{"formula": "Si2S3", "sg": "Pnma", "xc": "PBEsol, with HSE06's band energies", "percentage of hole resistivity due to acoustic phonon scattering (rounded to the nearest 5%) [%]": 35, "momentum scattering time of holes [fs]": 23, "full-matrix-element hole mobility along the axis where it is largest [cm² V⁻¹ s⁻¹]": 93, "absolute value of the Seebeck coefficient S at p = 10¹⁸ cm⁻³ (p-type, same model) [μV/K]": 460, "hole density-of-states effective mass (HSE06 bands) [m_e]": 1.26, "weighted hole mobility μ(m*_DOS/me)^(3/2) [cm² V⁻¹ s⁻¹]": 83}